First-principles data

Formula; Space group; System; Functional; B_0 [GPa]; measured
BaCl₂; Fm3̄m; lattice parameters set to SrCl₂ values; PBE+D3(BJ); 58; unstrained BaCl2 (Pnma): bulk modulus 47.2 GPa